Calculated properties

Compound & Symmetry & Functional & Result \\
\hline
BiCa₂I & I4₁/amd & r2SCAN+rVV10 & cell volume V 550.6 Å³; number of formula units Z 4; volume per atom 34.41 Å³ \\
Zn2SeO & P-4m2 & PET-MAD-S 1.6 (machine-learned potential) & conventional cell volume (Z = 1) 66.10 Å³ \\
CuGa3Se5 & C222 & r2SCAN+rVV10 & volume of the conventional unit cell (Z = 4) 835.2 Å³; volume per atom 23.20 Å³ \\
TiTaB₂ & R3̄m & DFT-PBE & cell volume (hexagonal axes, Z = 3) 142.7 Å³; volume per atom 11.89 Å³ \\
Ni₅Co₃Ti & Imm2 & SevenNet-0 (machine-learned potential) & cell volume (18 atoms) 200.1 Å³ \\
InCe₃Rb₄Se₈ & R3̄m & r2SCAN+rVV10 & unit-cell volume (hexagonal axes) 1530 Å³; number of atoms in the cell 48 \\
antifluorite PbMg₂ & - & PET-OMATPES (a learned potential that was trained on r2SCAN), at its own relaxed structure and not DFT's & cell volume 318.6 Å³; number of atoms in the cell 12 \\
C₆H₁₂AgN₂O₈ & P1̄ & r2SCAN+D3(BJ) & volume of the conventional unit cell (Z = 1) 262.5 Å³; volume per atom 9.052 Å³ \\
Ba2BiInS5 & Cmc21 & DFT-PBE & unit cell volume 1012 Å³; number of atoms in the cell 36 \\
Zr₄C₃N & R3̄m & DFT-PBEsol & volume of the conventional unit cell (hexagonal axes, 24 atoms) 300.3 Å³ \\
AuCu3-type In₃Y & - & DFT-PBE & unit cell volume (4 atoms) 100.6 Å³; volume per atom 25.16 Å³ \\
MnCr₂Ta₃ & Cmmm & DFT-r2SCAN & cell volume V 173.6 Å³; number of formula units Z 2 \\